Simulation summary

Task: estimate the DFT-PBEsol result for Cu<sub>3</sub>O<sub>4</sub>Sr in Cmmm, no. 65 (-1.5% uniaxial strain along [010], other dimensions held) (remark: doubtful).
Answer: lowest optical phonon at the zone centre (negative if imaginary) 121.3 cm⁻¹

Q: What does DFT-PBEsol give for O<sub>6</sub>SSb<sub>2</sub> in C2/c, no. 15 (-2.25% biaxial strain in the (010) plane)?
A: The lowest optical phonon at the zone centre (negative if imaginary) is 60.24 cm⁻¹, the mean electronic relative permittivity is 4.898 and the long-wavelength refractive index (mean over directions) is 2.213.

Q: What does DFT-PBEsol give for orthorhombic BaSi<sub>2</sub>?
A: The lowest optical phonon at the zone centre (negative if imaginary) is 54.28 cm⁻¹.

Q: What does rev-vdW-DF2 give for HfSe<sub>2</sub>SnTe<sub>2</sub> in P-3m1, no. 164 (-3.6% uniaxial strain along [0001])?
A: The lowest optical phonon at the zone centre (negative if imaginary) is 23.56 cm⁻¹.

Q: What does DFT-PBEsol give for SiO2 in Pna21?
A: The lowest optical phonon at the zone centre (negative if imaginary) is 95.25 cm⁻¹.

Task: estimate the PET-OMat-S (machine-learned potential) result for KHBr2 in R-3m (-3.6% uniaxial strain along [1-100]).
Answer: lowest optical phonon at the zone centre (negative if imaginary) 50.59 cm⁻¹

Q: What does DFT-r2SCAN give for Au<sub>2</sub>GeMgS<sub>2</sub>Se<sub>2</sub> in C2, no. 5?
A: The lowest optical phonon at the zone centre (negative if imaginary) is 45.49 cm⁻¹, the mean electronic relative permittivity is 6.144 and the long-wavelength refractive index (mean over directions) is 2.479.

Q: What does MACE-MPA-0 (machine-learned potential) give for pyrochlore Lu2V2O7 in Fd-3m?
A: The lowest optical phonon at the zone centre (negative if imaginary) is 45.49 cm⁻¹.

Task: estimate the DFT-PBEsol result for BrTeTl<sub>3</sub> in C2/m, no. 12 (+3% biaxial strain in the (100) plane).
Answer: lowest optical phonon at the zone centre (negative if imaginary) 16.36 cm⁻¹

Q: What does MACE-MPA-0 (machine-learned potential) give for AlSeZr in P4/nmm, no. 129?
A: The lowest optical phonon at the zone centre (negative if imaginary) is 87.30 cm⁻¹.

Task: estimate the DFT-r2SCAN result for Hg<sub>3</sub>Se<sub>5</sub>TeZn<sub>3</sub> in P3m1, no. 156.
Answer: lowest optical phonon at the zone centre (negative if imaginary) 15.94 cm⁻¹

Q: What does DFT-HSE06 give for EuLa2Ga3 in P4/mmm?
A: The lowest optical phonon at the zone centre (negative if imaginary) is 55.13 cm⁻¹.

Q: What does DFT-PBEsol give for Ge<sub>3</sub>Si<sub>5</sub>V<sub>2</sub>W<sub>2</sub> in P4mm, no. 99?
A: The lowest optical phonon at the zone centre (negative if imaginary) is 140.4 cm⁻¹, the resistivity from phonons at 300 K (in the basal plane) is 13.61 μΩ cm, the resistivity from phonons at 300 K (along c) is 34.54 μΩ cm, the electron-phonon coupling constant λ is 0.186 and the electrons' mean free path at 300 K is 11.52 nm.

Q: What does DFT-PBEsol give for FeIn3 in P42/mnm (on the lattice of RuIn3)?
A: The lowest optical phonon at the zone centre (negative if imaginary) is -211.1 cm⁻¹.

Q: What does PET-OMat-S (machine-learned potential) give for Co<sub>2</sub>HfSi<sub>2</sub> in I4/mmm, no. 139 (+1% biaxial strain in the (110) plane)?
A: The lowest optical phonon at the zone centre (negative if imaginary) is 122.8 cm⁻¹.

Task: estimate the MACE-MPA-0 (machine-learned potential) result for Si<sub>2</sub>Ta<sub>2</sub>Zr in P4/mbm, no. 127.
Answer: lowest optical phonon at the zone centre (negative if imaginary) 79.72 cm⁻¹